Computed values

Q: What does PET-OMat-S (machine-learned potential) give for tetragonal V₂Pd intermetallic (space group P4/nmm)?
A: The unit cell volume (6 atoms) is 84.55 Å³ and the volume per atom is 14.09 Å³.

Task: estimate the PET-OMat-S (machine-learned potential) result for GaAl3As4 (space group I-42m).
Answer: unit cell volume 377.9 Å³, number of atoms in the cell 16 and volume per atom 23.62 Å³

Q: What does DFT (PBE) give for rock-salt LiCl?
A: The unit cell volume is 137.4 Å³ and the number of atoms in the cell is 8.

Q: What does rev-vdW-DF2 give for hcp Pb (space group P6₃/mmc)?
A: The unit cell volume is 61.66 Å³, the number of atoms in the cell is 2 and the volume per atom is 30.83 Å³.

Q: What does MACE-MPA-0+D3(BJ) (machine-learned potential) give for rhombohedral RbErS₂ (rubidium erbium sulfide) (space group R-3m)?
A: The unit cell volume (hexagonal axes) is 314.4 Å³ and the number of atoms in the cell is 12.

Q: What does hybrid DFT (HSE06) give for wurtz-stannite HgAg₂GeS₄ (space group Pmn2₁)?
A: The unit cell volume is 373.9 Å³ and the number of atoms in the cell is 16.

Task: estimate the DFT-LDA result for monoclinic GaAlAsSb (space group Cc).
Answer: unit cell volume 400.4 Å³ and number of atoms in the cell 16

Task: estimate the DFT (PBEsol) result for orthorhombic SnAg₂SeTe₂ (space group Cmc2₁).
Answer: unit cell volume (Z = 4) 731.7 Å³

Task: estimate the PET-OMat-S (machine-learned potential) result for monoclinic SiC (space group Pm).
Answer: unit cell volume (Z = 6) 132.6 Å³

Task: estimate the PET-MAD-S 1.6 (machine-learned potential) result for cubic LiCdIrH₆ (lithium cadmium iridium hydride) (space group F-43m).
Answer: unit cell volume 306.4 Å³ and number of formula units Z 4

Task: estimate the hybrid DFT (HSE06) result for Zr3Rh2PdAl2In (space group Amm2).
Answer: unit cell volume 320.1 Å³, number of atoms in the cell 18 and volume per atom 17.78 Å³

Q: What does r²SCAN+rVV10 give for tetragonal In₁₆Cd₇ReGe₈As₃₂ (space group I-42m)?
A: The unit cell volume is 3382 Å³, the number of formula units Z is 2 and the volume per atom is 26.42 Å³.

Task: estimate the DFT-LDA result for tetragonal Os₂Ge₃ (osmium germanide) (space group P-4c2).
Answer: unit cell volume 301.2 Å³, number of atoms in the cell 20 and volume per atom 15.06 Å³

Q: What does OFR2 give for In2BiSb (space group P4mm)?
A: The unit cell volume is 116.2 Å³ and the number of atoms in the cell is 4.

Q: What does GFN1-xTB (tight binding) give for In4SbP3 (space group P-43m)?
A: The unit cell volume is 225.8 Å³ and the number of formula units Z is 1.

Task: estimate the r²SCAN+rVV10 result for orthorhombic CaRhP (calcium rhodium phosphide) (space group Pnma).
Answer: unit cell volume 206.2 Å³ and number of formula units Z 4

Task: estimate the hybrid DFT (HSE06) result for BaLaAlO4 (space group Imma).
Answer: unit cell volume (Z = 4) 441.9 Å³ and volume per atom 15.78 Å³

Task: estimate the PBE+D3(BJ) result for rock-salt RbI (space group Fm-3m).
Answer: unit cell volume 392.4 Å³, number of formula units Z 4 and volume per atom 49.05 Å³

Q: What does PET-OMAD-S (machine-learned potential) give for trigonal Al₂GaPSb₂ (space group P3m1)?
A: The unit cell volume is 154.5 Å³ and the number of formula units Z is 1.

Q: What does DFT (r2SCAN) give for cubic UCr₂Al₂₀ intermetallic (space group Fd-3m)?
A: The unit cell volume (Z = 8) is 2937 Å³ and the volume per atom is 15.96 Å³.

Task: estimate the PET-MAD-S 1.6 (machine-learned potential) result for orthorhombic ZnHg₃S₂Se₂ (space group Cmm2).
Answer: unit cell volume 416.4 Å³, number of formula units Z 2 and volume per atom 26.03 Å³

Task: estimate the PET-OMat-S (machine-learned potential) result for cubic MnRhPtZn intermetallic (space group F-43m).
Answer: unit cell volume (Z = 4) 227.3 Å³

Task: estimate the DFT (PBEsol) result for orthorhombic SrCa₂Ga₄ intermetallic (space group Immm).
Answer: unit cell volume 356.2 Å³ and number of formula units Z 2

Q: What does DFT (r2SCAN) give for hexagonal MgPt₂Si (magnesium platinum silicide) (space group P-6m2)?
A: The unit cell volume (Z = 1) is 67.28 Å³.